Simulation summary

Within r2SCAN+rVV10, monoclinic Rb3K5Be8O12 (#6) is found to have a bulk modulus K of 57 GPa.

Within hybrid DFT (HSE06), rhombohedral Y2MgCBr4 (#166) is found to have a calculated energy gap of 1.6 eV.

AlB2-type VB2 (P6/mmm) (+1.5% uniaxial strain along [11-20]) was studied in PET-OMAD-S (machine-learned potential), where its wavenumber of the lowest-lying optical phonon at the Brillouin zone centre (negative if imaginary) equals 455.9 cm-1.

Within r2SCAN with spin-orbit coupling, self-consistent, tetragonal HgTcF6 (#83) is found to have a magnetic anisotropy constant K (r²SCAN, self-consistent) of -0.14 MJ/m³ and an E_MCA per magnetic atom (self-consistent r2SCAN+SOC) of -0.125 meV.

Within DFT (r2SCAN), soda niter (NaNO3) (under an applied pressure of 7.5 GPa) (remark: doubtful) is found to have a direction-averaged hole mass mh (harmonic mean) of 6.271 m0.

Sc2Ti2O7 (C2/m) was studied in DFT (r2SCAN), where its mean atomic volume equals 13 Å3/atom.

Within DFT (r2SCAN), orthorhombic Cd3Po2Se (#44) is found to have an E_f of -0.5 eV atom⁻¹.

Within DFT (LDA), rock salt ZrC (#225) (+1.5% (001) biaxial strain) is found to have a near-Fermi-level density of states (DOS, window half-width ≈ 0.2 eV) of 0.151 states/eV per atom, a Fermi-surface average of vF of 5.443 10⁵ m/s, a ΔE vs. the undeformed cell of 9.051 meV per atom and a mean biaxial stress (tension positive) of 8.122 GPa.

Within Stillinger-Weber (force field), tetragonal Zn2HgSeTe2 (#119) is found to have a Voigt–Reuss–Hill shear modulus of 20.65 GPa, a VRH-averaged elastic modulus E of 55.18 GPa, a C11 of 76.31 GPa, a C12 of 39.38 GPa, a C13 of 48.34 GPa and a C33 of 82.56 GPa.

Within r2SCAN+rVV10 with independent particles and G0W0's gap, hexagonal LiBaSb (#194) is found to have an IPA optical dielectric constant of 7.78, a spread in the absorption edge across light polarizations of 0.51 eV, a photovoltaic efficiency limit for an absorber thickness of 500 nm of 21.7 % and an absorption coefficient at 1064 nm of 0.00 per μm.

orthorhombic K2MgTe2 (#72) was studied in DFT (PBE), where its density equals 3.07 g/cm³, its decomposition energy ΔEd (compound minus competing phases) equals -79 meV per atom and its E_coh equals 2.67 eV atom⁻¹.

hexagonal TiNbSn (#194) was studied in DFT (r2SCAN), where its magnetic moment equals 0.0 μB/atom.

tetragonal ordered Mg0.5Zn0.5Te (#115) was studied in WC, where its conduction-band effective mass equals 0.12 m0.

hexagonal Zr5CuSb3 (#193) was studied in DFT (r2SCAN), where its density equals 7.86 g/cm³, its E_coh equals 5.22 eV atom⁻¹ and its total DOS at the Fermi energy equals 0.477 per eV per atom.

monoclinic TiBO3 (#15) was studied in r2SCANh, where its calculated direct band gap equals 1.87 eV and its density equals 3.78 g/cm³.

monoclinic Cs2BiPO4 (#5) was studied in PBE+U, where its conduction-band effective mass equals 1.00 m0.